DFT results

r2SCAN + spin-orbit coupling run on Y2OSeF2 (P6_3/m) finished: r2SCAN+SOC band gap = 3.27 eV
r2SCAN + spin-orbit coupling run on RbK5I6 (C2/m) finished: r2SCAN+SOC band gap = 4.33 eV
r2SCAN + spin-orbit coupling run on Al2GeTe4 (I-4) finished: r2SCAN+SOC band gap = 0.62 eV
r2SCAN + spin-orbit coupling run on C2H3ClCu2N4S (C2/c) finished: r2SCAN+SOC band gap = 2.45 eV